Calculations on PrCoSi2 in Cmcm with r²SCAN (remark: 4f levels left out) yield a calculated VBM–CBM gap of 0.00 eV. Calculations on CePdP in P63/mmc with r²SCAN+rVV10 yield a calculated VBM–CBM gap of 0.00 eV.